cubic InAs (110) with a cubic AlSb (110) overlayer by r²SCAN+rVV10 with HSE06 band edges => VBO (film relative to the substrate) 0.19 eV, CBO (film relative to the substrate) 1.45 eV; vs experiment: the interface of AlSb with InAs: valence band offset 0.18 eV (in size, film, strained InAs grown on AlSb, X-ray photoemission spectroscopy), conduction band offset 1.35 eV (in size)
orthorhombic Mg8AuAl2 [Immm] by r2SCAN => shortest Mg–Au bond length 2.68 Å, shortest Mg–Al bond length 2.91 Å, Mg–Mg nearest-neighbor distance 2.99 Å
glassy germanium-antimony-tellurium (27 at.% Ge, 37 at.% Sb and 36 at.% Te) by r²SCAN+rVV10 (remark: a learned potential made the glass) => volumetric mass density 5.80 g/cc
tetragonal FeHfSbO6 [P42nm] by r²SCAN+U => hole effective mass in the ab plane 1.8 m_e, effective hole mass along the crystallographic c axis 2.2 m_e
tetragonal CrMn2Pt9 [P4/mmm] by r²SCAN with spin–orbit coupling => local orbital moment on Cr for spin quantisation along the a axis 0.128 μB, local orbital moment on Mn for spin quantisation along the a axis 0.020 μB
monoclinic Li4PdPuO6 [C2] by r²SCAN+U => energy above the hull (EAH) 60 meV atom⁻¹, crystal density 6.42 g/cc
HfFeCo2B [P4/mmm] by r2SCAN => Re(ε) at 633 nm 12, imaginary part of the dielectric function at 633 nm 21
tetragonal SrPdAuAsSb [P4/nmm] by HSE06 => average DOS within approximately ±0.2 eV of the Fermi level 0.292 states/eV per atom